Simulation summary

| Compound | Symmetry | System | Theory | Result |
|---|---|---|---|---|
| Ca3Zn2As4 | C2/m, #12 | - | r²SCAN | energy above hull 20 meV/atom; cohesive energy 3.30 eV/atom; states at Fermi level 0.11 per eV per atom; unenhanced Sommerfeld coefficient 2.25 mJ/(mol K²); density 4.57 g/cm³ |
| Ru2B3 | P63/mmc, #194 | - | r²SCAN | specific heat at 300 K 0.366 J/(g K); electrons part of heat capacity 0.5 J/(mol K) |
| Cu2ZnVS4 | I-42m, #121 | - | PBEsol+DMFT | electronic heat capacity coefficient γ 33.904 mJ/(mol K²) |
| NiPtAl2 | Fm-3m, #225 | on the lattice of NiCuAl2 | PBEsol+DMFT | electronic heat capacity coefficient γ 3.528 mJ/(mol K²) |